TM gives L12 ZnPt3 a calculated band gap Eg of 0.0 eV.